{"formula": "Ru2CuAl3", "sg": "Pm", "case": "on the lattice of Ag2CuAl3", "xc": "r2SCAN", "density of electronic states g(E) within roughly 0.2 eV on either side of the Fermi level [states/eV per atom]": 0.753, "intraband plasma frequency ωp (isotropic average) [eV]": 2.935, "mean ρ0 × λ over crystal directions [10⁻¹⁶ Ω m²]": 15.45}